tetragonal YSnOSe2 (space group P4/nmm) by r2SCAN+rVV10 -> mean Bader basin volume V_Bader of Y 13.5 Å^3, mean Bader basin volume V_Bader of Sn 21.1 Å^3, mean Bader basin volume V_Bader of O 12.4 Å^3, mean Bader basin volume V_Bader of Se 32.0 Å^3
orthorhombic NbRh (space group Pmma) by r²SCAN -> mean Bader basin volume V_Bader of Nb 13.6 Å^3, mean Bader basin volume V_Bader of Rh 17.7 Å^3
LaNCl3 (space group P-1) by r2SCAN+rVV10 -> mean Bader basin volume V_Bader of La 20.7 Å^3, mean Bader basin volume V_Bader of N 17.6 Å^3, mean Bader basin volume V_Bader of Cl 32.7 Å^3
tetragonal SrAl2 (space group P4/nmm) by r²SCAN -> mean Bader basin volume V_Bader of Sr 22.5 Å^3, mean Bader basin volume V_Bader of Al 28.1 Å^3
tetragonal Sr4MnAs4 (space group P42/nmc) by r2SCAN+rVV10 -> mean Bader basin volume V_Bader of Sr 20.7 Å^3, mean Bader basin volume V_Bader of Mn 13.2 Å^3, mean Bader basin volume V_Bader of As 41.1 Å^3
monoclinic Pd8AuIn2 (space group C2/m) by r²SCAN -> mean Bader basin volume V_Bader of Pd 16.1 Å^3, mean Bader basin volume V_Bader of Au 17.8 Å^3, mean Bader basin volume V_Bader of In 14.6 Å^3
PdPt5Sn2 (space group Pbam) by r²SCAN -> mean Bader basin volume V_Bader of Pd 15.1 Å^3, mean Bader basin volume V_Bader of Pt 17.4 Å^3, mean Bader basin volume V_Bader of Sn 13.8 Å^3
orthorhombic Ta3MoCo2 (space group Fmm2) by r²SCAN -> mean Bader basin volume V_Bader of Ta 15.3 Å^3, mean Bader basin volume V_Bader of Mo 16.7 Å^3, mean Bader basin volume V_Bader of Co 13.6 Å^3
monoclinic La3Au4Si2 (space group C2/m) by r²SCAN -> mean Bader basin volume V_Bader of La 21.7 Å^3, mean Bader basin volume V_Bader of Au 26.5 Å^3, mean Bader basin volume V_Bader of Si 21.1 Å^3
tetragonal Ti2AlSi2 (space group P4/mbm) by r²SCAN -> mean Bader basin volume V_Bader of Ti 10.6 Å^3, mean Bader basin volume V_Bader of Al 9.6 Å^3, mean Bader basin volume V_Bader of Si 21.7 Å^3
orthorhombic HfZr2Ni4Si4 (space group Immm) by r²SCAN -> mean Bader basin volume V_Bader of Hf 14.1 Å^3, mean Bader basin volume V_Bader of Zr 12.8 Å^3, mean Bader basin volume V_Bader of Ni 12.9 Å^3, mean Bader basin volume V_Bader of Si 15.8 Å^3
rhombohedral Sc8NSe4S3 (space group R-3m) by r²SCAN -> mean Bader basin volume V_Bader of Sc 10.9 Å^3, mean Bader basin volume V_Bader of N 17.1 Å^3, mean Bader basin volume V_Bader of Se 28.4 Å^3, mean Bader basin volume V_Bader of S 24.3 Å^3
tetragonal LaZrIr2Zn (space group I-4m2) by r²SCAN -> mean Bader basin volume V_Bader of La 21.2 Å^3, mean Bader basin volume V_Bader of Zr 14.4 Å^3, mean Bader basin volume V_Bader of Ir 26.0 Å^3, mean Bader basin volume V_Bader of Zn 15.0 Å^3
cubic SrFeGa3 (space group Pm-3m) by r²SCAN -> mean Bader basin volume V_Bader of Sr 19.4 Å^3, mean Bader basin volume V_Bader of Fe 14.6 Å^3, mean Bader basin volume V_Bader of Ga 22.3 Å^3
orthorhombic SrMg6In6 (space group Immm) by r²SCAN -> mean Bader basin volume V_Bader of Sr 21.5 Å^3, mean Bader basin volume V_Bader of Mg 8.5 Å^3, mean Bader basin volume V_Bader of In 41.2 Å^3
monoclinic Cs2UB2O7 (space group C2/c) by r²SCAN -> mean Bader basin volume V_Bader of Cs 35.9 Å^3, mean Bader basin volume V_Bader of U 14.7 Å^3, mean Bader basin volume V_Bader of B 1.8 Å^3, mean Bader basin volume V_Bader of O 17.2 Å^3
tetragonal Rh5Zn4Ge (space group P4/mmm) by r²SCAN -> mean Bader basin volume V_Bader of Rh 16.0 Å^3, mean Bader basin volume V_Bader of Zn 10.5 Å^3, mean Bader basin volume V_Bader of Ge 11.6 Å^3
triclinic BiCuIrO5 (space group P-1) by r2SCAN+U -> mean Bader basin volume V_Bader of Bi 16.6 Å^3, mean Bader basin volume V_Bader of Cu 10.4 Å^3, mean Bader basin volume V_Bader of Ir 11.8 Å^3, mean Bader basin volume V_Bader of O 11.4 Å^3
AgAuO2 (space group P21/c) by r²SCAN -> mean Bader basin volume V_Bader of Ag 19.3 Å^3, mean Bader basin volume V_Bader of Au 16.8 Å^3, mean Bader basin volume V_Bader of O 10.8 Å^3
orthorhombic LaAu2Sb (space group Pmmn) by r²SCAN -> mean Bader basin volume V_Bader of La 21.6 Å^3, mean Bader basin volume V_Bader of Au 25.0 Å^3, mean Bader basin volume V_Bader of Sb 25.1 Å^3
cubic CsBaRhF6 (space group F-43m) by r²SCAN -> mean Bader basin volume V_Bader of Cs 28.1 Å^3, mean Bader basin volume V_Bader of Ba 25.4 Å^3, mean Bader basin volume V_Bader of Rh 11.3 Å^3, mean Bader basin volume V_Bader of F 14.2 Å^3
orthorhombic La3Rh4Zn4 (space group Immm) by r²SCAN -> mean Bader basin volume V_Bader of La 20.9 Å^3, mean Bader basin volume V_Bader of Rh 22.7 Å^3, mean Bader basin volume V_Bader of Zn 15.2 Å^3
orthorhombic NpOCl2 (space group Immm) by r2SCAN+rVV10 -> mean Bader basin volume V_Bader of Np 18.4 Å^3, mean Bader basin volume V_Bader of O 17.0 Å^3, mean Bader basin volume V_Bader of Cl 29.9 Å^3
ScNi2Ge3 (space group I4/mmm) by r²SCAN -> mean Bader basin volume V_Bader of Sc 11.5 Å^3, mean Bader basin volume V_Bader of Ni 14.2 Å^3, mean Bader basin volume V_Bader of Ge 17.7 Å^3
rhombohedral Na2InNpCl6 (space group R3) by r2SCAN+U -> mean Bader basin volume V_Bader of Na 9.5 Å^3, mean Bader basin volume V_Bader of In 32.4 Å^3, mean Bader basin volume V_Bader of Np 21.8 Å^3, mean Bader basin volume V_Bader of Cl 35.9 Å^3
monoclinic Sr2InZrO6 (space group P21/c) by r²SCAN -> mean Bader basin volume V_Bader of Sr 16.5 Å^3, mean Bader basin volume V_Bader of In 11.2 Å^3, mean Bader basin volume V_Bader of Zr 9.9 Å^3, mean Bader basin volume V_Bader of O 14.4 Å^3
tetragonal V2Fe3 (space group I4/mmm) by r²SCAN -> mean Bader basin volume V_Bader of V 10.5 Å^3, mean Bader basin volume V_Bader of Fe 13.7 Å^3
monoclinic C18H7F5 (space group C2/c) by r2SCAN+rVV10 -> mean Bader basin volume V_Bader of C 10.1 Å^3, mean Bader basin volume V_Bader of H 6.9 Å^3, mean Bader basin volume V_Bader of F 15.9 Å^3
monoclinic LiYbBO3 (space group P21/c) by r²SCAN -> mean Bader basin volume V_Bader of Li 2.9 Å^3, mean Bader basin volume V_Bader of Yb 14.8 Å^3, mean Bader basin volume V_Bader of B 1.6 Å^3, mean Bader basin volume V_Bader of O 14.9 Å^3
orthorhombic Y2Ni5Cu5 (space group Pmmm) by r²SCAN -> mean Bader basin volume V_Bader of Y 14.6 Å^3, mean Bader basin volume V_Bader of Ni 14.0 Å^3, mean Bader basin volume V_Bader of Cu 13.2 Å^3
Ca2Pd4SnGe3 (space group P-4m2) by r²SCAN -> mean Bader basin volume V_Bader of Ca 14.2 Å^3, mean Bader basin volume V_Bader of Pd 22.0 Å^3, mean Bader basin volume V_Bader of Sn 21.6 Å^3, mean Bader basin volume V_Bader of Ge 19.3 Å^3
monoclinic RbBe2InF8 (space group C2/m) by r²SCAN -> mean Bader basin volume V_Bader of Rb 27.1 Å^3, mean Bader basin volume V_Bader of Be 1.3 Å^3, mean Bader basin volume V_Bader of In 11.0 Å^3, mean Bader basin volume V_Bader of F 16.2 Å^3